DFT results

r2SCAN-L predicts that HfZr3Sb2As2 (P3m1) has a volume of the unit cell (8 atoms) of 178.4 Å³.

DFT (r2SCAN) predicts that La2Pt2Zn (Immm) has a volume of the unit cell (10 atoms) of 228.0 Å³.

optB88-vdW gives In₂Ga₃BN₆ (No. 25) a volume of the unit cell of 144.9 Å³ and a number of atoms in the cell of 12.

DFT (r2SCAN) gives ErPt₂ (No. 227) a volume of the unit cell of 439.0 Å³ and a number of atoms in the cell of 24.

mBEEF gives ordered Ga₀.₅Al₀.₅P (No. 115) a volume of the unit cell of 81.67 Å³ and a number of atoms in the cell of 4.

AM05 predicts that cadmium selenide (CdSe) (No. 225) has a volume of the unit cell of 180.0 Å³, a number of formula units Z of 4 and a volume per atom of 22.50 Å³.

DFT (r2SCAN) predicts that Y₂Co₂Ni₁₅ (No. 194) has a volume of the unit cell of 467.0 Å³, a number of atoms in the cell of 38 and a volume per atom of 12.29 Å³.

DFT (r2SCAN) predicts that TiNb4Te8 (P63/mmc) has a volume of the unit cell (26 atoms) of 679.9 Å³.